Computed values

Crystal  Symmetry  Method  Result
Li₄SrAs₂  R3̄m, No. 166  DFT-r2SCAN  volume of the conventional unit cell (hexagonal axes, Z = 3) 403.2 Å³; volume per atom 19.20 Å³
CsY₁₄Ge₁₂Te₂  Immm, No. 71  DFT-r2SCAN  volume of the conventional unit cell 1430 Å³; number of formula units Z 2
Ti8C5  R-3m  SevenNet-l3i5 (machine-learned potential)  volume of the conventional unit cell (hexagonal axes) 486.2 Å³; number of atoms in the cell 39
Xe  Fm3̄m, No. 225  PET-OMat-S+D3(BJ) (machine-learned potential)  volume of the conventional unit cell (4 atoms) 251.0 Å³; volume per atom 62.74 Å³